{"compound": "ordered Sr0.5Ca0.5MgSn", "space_group": "P-3m1, #164", "method": "DFT (r2SCAN)", "field gradient's asymmetry (Mg)": 0.00, "quadrupole coupling size (Mg) [MHz]": 9.05, "highest NQR line (Mg) [MHz]": 2.72, "field gradient Vzz (Sn) [×10²¹ V/m²]": 2.27, "field gradient's asymmetry (Sn)": 0.00}
{"compound": "Cr1 Nb3 O12 Sr4", "space_group": "Im-3m, #229", "method": "r2SCAN+U", "field gradient's asymmetry (Nb)": 0.00, "quadrupole coupling size (Nb) [MHz]": 7.46, "highest NQR line (Nb) [MHz]": 1.24}
{"compound": "Ca1 Cs4 O12 U3", "space_group": "Im-3m, #229", "method": "DFT (r2SCAN)", "field gradient's asymmetry (U)": 0.00}
{"compound": "KLiPbCl6", "space_group": "P312", "method": "r2SCAN+rVV10", "field gradient's asymmetry (Pb)": 0.00, "field gradient Vzz (Cl) [×10²¹ V/m²]": 18.4, "field gradient's asymmetry (Cl)": 0.18, "quadrupole coupling size (Cl) [MHz]": 36.4, "highest NQR line (Cl) [MHz]": 18.3}